Simulation summary

Compound; Space group; Theory; Result
PtCo7Ge7Si; Cm; MACE-MPA-0 (machine-learned potential); "cell volume V (32 atoms) 433.0 Å³; volume per atom 13.53 Å³"
A-La₂O₃; -; DFT-PBEsol; cell volume V (Z = 1) 79.80 Å³
PdAuCuZn; Pmmm, #47; rev-vdW-DF2; cell volume V (4 atoms) 57.68 Å³
HoRhSi; I41md; DFT (r2SCAN); cell volume V (12 atoms) 232.8 Å³
MnS₃O₉; Cc, #9; r²SCAN+U; cell volume V (Z = 4) 762.3 Å³
Mg₂SnS₄; Cmmm, #65; r²SCAN+rVV10; "cell volume V (Z = 2) 281.8 Å³; volume per atom 20.13 Å³"
In₂TeO₆; P321, #150; hybrid DFT (HSE06); "cell volume V (27 atoms) 332.6 Å³; volume per atom 12.32 Å³"
TiAgZn₂; Fm3̄m, #225; MACE-MPA-0 (machine-learned potential); "cell volume V 249.3 Å³; number of formula units Z 4"